Computed values

| Compound | Symmetry | Functional | Remark | Result |
|---|---|---|---|---|
| Ca1 O6 Pb2 Ti1 | P4mm, No. 99 | MACE-MPA-0 (machine-learned potential) | - | unit cell volume (Z = 1) 151.0 Å³ |
| La12Sb3AsO28 | C2/m | r²SCANh | - | unit cell volume 1294 Å³; number of formula units Z 2 |
| B1 N1 Te1 | P321, No. 150 | r2SCAN | - | unit cell volume (9 atoms) 178.6 Å³; volume per atom 19.84 Å³ |
| HfTiAuCu | P4mm | PET-OMat-S (machine-learned potential) | - | unit cell volume 67.77 Å³; number of formula units Z 1 |
| Cd1 Hg1 O2 | I-42d, No. 122 | r2SCAN | - | unit cell volume 275.7 Å³; number of atoms in the cell 16 |
| Mo5 Nb1 | Cmmm, No. 65 | PET-OMAD-S (machine-learned potential) | - | unit cell volume (12 atoms) 187.8 Å³ |
| Ba1 Li2 O4 Pb1 | C2/m, No. 12 | r2SCAN | - | unit cell volume (16 atoms) 221.9 Å³; volume per atom 13.87 Å³ |
| Ba2 Hf1 Se4 | Cmce, No. 64 | r²SCAN+rVV10 | - | unit cell volume 861.8 Å³; number of formula units Z 4 |
| O2 Pb1 V1 | R-3m, No. 166 | PBEsol | - | unit cell volume (hexagonal axes, Z = 3) 170.9 Å³; volume per atom 14.24 Å³ |
| Ti2V3Fe | R-3m | r2SCAN | - | unit cell volume (hexagonal axes) 252.3 Å³; number of formula units Z 3 |
| Pd5 Rh1 Sc6 | Cmmm, No. 65 | r2SCAN | - | unit cell volume 423.6 Å³; number of formula units Z 2 |
| zinc-blende ZnTe | - | r²SCANh | - | unit cell volume 228.6 Å³; number of atoms in the cell 8 |
| Mg4 Ni1 Rh1 | I422, No. 97 | PBEsol | - | unit cell volume (12 atoms) 209.9 Å³ |
| Rb3Mg4Au3Sb2O12 | C2/m | r2SCAN | - | unit cell volume (Z = 2) 651.4 Å³; volume per atom 13.57 Å³ |
| PdAuAg6 | P4/mmm | PBEsol | - | unit cell volume 131.0 Å³; number of atoms in the cell 8 |
| Pb2 S1 Se1 | P4/mmm, No. 123 | CHGNet 0.3.0 (machine-learned potential) | - | unit cell volume (4 atoms) 114.2 Å³ |
| Hf2 Na2 O5 | P4/mmm, No. 123 | PBE | - | unit cell volume 129.3 Å³; number of atoms in the cell 9 |
| W2VSi6 | Fmmm | r²SCAN+SOC | - | unit cell volume (Z = 4) 473.5 Å³; volume per atom 13.15 Å³ |
| Fe1 Mn1 Ni2 | Pmmm, No. 47 | SevenNet-0 (machine-learned potential) | not the ground state | unit cell volume (Z = 1) 45.57 Å³ |
| As2 Mn1 Ru1 Sr1 | F222, No. 22 | PBEsol | not the ground state | unit cell volume 376.3 Å³; number of formula units Z 4 |
| Cs2 Li2 Se4 Si1 | P-1, No. 2 | r²SCAN+rVV10 | - | unit cell volume 526.5 Å³; number of atoms in the cell 18 |
| Hg1 O6 Sb2 | P-31m, No. 162 | HSEsol | - | unit cell volume (Z = 1) 116.2 Å³ |
| Hf1 O9 Pb3 Ti2 | Cmmm, No. 65 | r2SCAN | - | unit cell volume 386.4 Å³; number of atoms in the cell 30; volume per atom 12.88 Å³ |
| RhPtZnIn | Pmmm | r²SCAN+D3(BJ)-ATM | - | unit cell volume 61.20 Å³; number of atoms in the cell 4; volume per atom 15.30 Å³ |
| Al2 Ca1 Se6 Zn2 | P1, No. 1 | PET-OMAD-S (machine-learned potential) | - | unit cell volume 282.2 Å³; number of atoms in the cell 11 |
| Ga1 Os1 Sc2 | Fm-3m, No. 225 | r2SCAN | - | unit cell volume 277.1 Å³; number of formula units Z 4 |
| Al1 Pt3 | Fm-3m, No. 225 | rev-vdW-DF2 | - | unit cell volume (16 atoms) 244.0 Å³ |
| calcio-olivine (Ca2SiO4) | - | r2SCAN | - | unit cell volume (28 atoms) 383.9 Å³ |
| BaSrAg4S4 | C2/m | r2SCAN | - | unit cell volume 465.0 Å³; number of formula units Z 2 |
| Ag4 Al2 Zn3 | P-1, No. 2 | r2SCAN | - | unit cell volume 141.2 Å³; number of atoms in the cell 9 |
| W4Si7Ge | Imm2 | r²SCAN+SOC | - | unit cell volume 326.7 Å³; number of atoms in the cell 24 |
| As8 Hf1 Mg1 O32 Sc6 | I-42m, No. 121 | r2SCAN | - | unit cell volume 1104 Å³; number of formula units Z 2 |